Simulation summary

| formula | symmetry | functional | remark | result |
|---|---|---|---|---|
| Lu$_{2}$BaSe$_{4}$ | Fd$\bar{3}$m | MACE-MPA-0 (machine-learned potential) | - | C$_{11}$ 38.43 GPa; C$_{12}$ 46.30 GPa; C$_{44}$ 3.43 GPa |
| NiVLa$_{2}$O$_{6}$ | R$\bar{3}$ | PET-OMat-S (machine-learned potential) | not the ground state | C$_{11}$ 243.7 GPa; C$_{12}$ 146.2 GPa; C$_{13}$ 101.6 GPa; C$_{33}$ 234.6 GPa; C$_{44}$ -30.80 GPa |